PET-OMat-S (machine-learned potential) predicts that TiNbO4 [Cmmm] has a volume of the conventional unit cell (Z = 2) of 138.0 Å³ and a volume per atom of 11.50 Å³.
GGA-PBEsol predicts that PbSr2F6 [Immm] has a unit cell volume of 293.6 Å³ and a number of formula units Z of 2.